Calculated properties

Within DFT-r2SCAN, Zr2NiAl3 in R-3m, no. 166 is found to have a distance to the convex hull of 8 meV atom⁻¹, a cohesive energy of the solid of 5.10 eV atom⁻¹, a DOS at the Fermi level of 0.27 per eV per atom, a bare Sommerfeld coefficient of 3.78 mJ/(mol K²) and a density of 5.37 g/cm3. Ti3Si2 in P4/mbm, no. 127 was studied in DFT-r2SCAN, where its vib. entropy (50 K) equals 2.5 J/(mol K), its vib. entropy (100 K) equals 19.0 J/(mol K), its vib. entropy (200 K) equals 66.0 J/(mol K), its vib. entropy (298 K) equals 105.5 J/(mol K), its vib. entropy (600 K) equals 186.0 J/(mol K) and its vib. entropy (1000 K) equals 248.0 J/(mol K). Within PBEsol+DMFT, La2NiCuSi4 in Amm2 (+1.2% biaxial strain in the (001) plane) is found to have a coefficient of the T-linear term in the electronic heat capacity of 5.168 mJ/(mol K²). LuCuO3 in R-3c, no. 167 (in the LaCuO3 lattice) was studied in PBEsol+DMFT, where its coefficient of the T-linear term in the electronic heat capacity equals 4.925 mJ/(mol K²). K2CrH2F8 in P21/c, no. 14 was studied in r2SCAN+U, where its vib. entropy (50 K) equals 39 J/(mol K), its vib. entropy (100 K) equals 112 J/(mol K), its vib. entropy (200 K) equals 233 J/(mol K), its vib. entropy (298 K) equals 324 J/(mol K), its vib. entropy (600 K) equals 510 J/(mol K) and its vib. entropy (1000 K) equals 660 J/(mol K). Within PET-OMAD-S (machine-learned potential), Hf2MoAg in Fm-3m, no. 225 is found to have a lowest zone-center optical phonon frequency (negative if imaginary) of 137.5 cm^-1, an average linear CTE at room temperature of 8.976 ppm/K, a Grüneisen parameter at room temperature of 1.823, a Cp(300 K) of 97.84 J/(mol K) and an entropy (298.15 K) of 154.80 J/(mol K). Ba3Fe2NbO9 in P-3m1 was studied in r2SCAN+U, where its distance to the convex hull equals 24 meV atom⁻¹, its DOS at the Fermi level equals 0.10 per eV per atom, its bare Sommerfeld coefficient equals 3.6 mJ/(mol K²) and its density equals 6.44 g/cm3. Within DFT-r2SCAN, CaCu2Ge2 in I4/mmm, no. 139 is found to have a distance to the convex hull of 0.0 meV atom⁻¹, a cohesive energy of the solid of 3.94 eV atom⁻¹, a DOS at the Fermi level of 0.30 per eV per atom, a bare Sommerfeld coefficient of 3.50 mJ/(mol K²) and a density of 6.02 g/cm3. Tb2Ti2O5S2 in I4/mmm was studied in DFT-r2SCAN, where its vib. entropy (50 K) equals 15 J/(mol K), its vib. entropy (100 K) equals 60 J/(mol K), its vib. entropy (200 K) equals 160 J/(mol K), its vib. entropy (298 K) equals 241 J/(mol K), its vib. entropy (600 K) equals 411 J/(mol K) and its vib. entropy (1000 K) equals 547 J/(mol K). Na2BaCd2Sn2 in R-3m was studied in DFT-r2SCAN, where its distance to the convex hull equals 0.0 meV atom⁻¹, its cohesive energy of the solid equals 2.29 eV atom⁻¹, its DOS at the Fermi level equals 0.12 per eV per atom, its bare Sommerfeld coefficient equals 1.96 mJ/(mol K²), its density equals 5.10 g/cm3 and its SOC-corrected formation energy equals -0.457 eV atom⁻¹. CaMg4Zn2 in R-3m, no. 166 was studied in DFT-r2SCAN, where its distance to the convex hull equals 50 meV atom⁻¹, its cohesive energy of the solid equals 1.79 eV atom⁻¹, its DOS at the Fermi level equals 0.47 per eV per atom, its bare Sommerfeld coefficient equals 7.77 mJ/(mol K²) and its density equals 2.85 g/cm3. Within DFT-r2SCAN, Zr2TeSe in P4mm, no. 99 is found to have a distance to the convex hull of 105 meV atom⁻¹, a cohesive energy of the solid of 5.24 eV atom⁻¹, a DOS at the Fermi level of 0.57 per eV per atom, a bare Sommerfeld coefficient of 5.40 mJ/(mol K²), a density of 6.98 g/cm3 and a SOC-corrected formation energy of -1.188 eV atom⁻¹. Cs2LiVS4 in Fddd, no. 70 was studied in r2SCAN+rVV10, where its vib. entropy (50 K) equals 56.0 J/(mol K), its vib. entropy (100 K) equals 122.4 J/(mol K), its vib. entropy (200 K) equals 218.4 J/(mol K), its vib. entropy (298 K) equals 285.6 J/(mol K), its vib. entropy (600 K) equals 416.0 J/(mol K) and its vib. entropy (1000 K) equals 516.0 J/(mol K). Within DFT-r2SCAN, HoPd3S4 in Pm-3n, no. 223 is found to have a distance to the convex hull of 9 meV atom⁻¹, a DOS at the Fermi level of 0.42 per eV per atom, a bare Sommerfeld coefficient of 8.00 mJ/(mol K²) and a density of 6.89 g/cm3. Zn7Ga12Al in R-3, no. 148 was studied in DFT-r2SCAN, where its distance to the convex hull equals 108 meV atom⁻¹, its cohesive energy of the solid equals 2.29 eV atom⁻¹, its DOS at the Fermi level equals 0.34 per eV per atom, its bare Sommerfeld coefficient equals 16.0 mJ/(mol K²) and its density equals 6.25 g/cm3. Within r2SCAN+rVV10, RuAgSb6 in C2/m, no. 12 is found to have a distance to the convex hull of 73 meV atom⁻¹, a cohesive energy of the solid of 3.37 eV atom⁻¹, a DOS at the Fermi level of 0.44 per eV per atom, a bare Sommerfeld coefficient of 8.24 mJ/(mol K²), a density of 7.33 g/cm3 and a SOC-corrected formation energy of -0.037 eV atom⁻¹.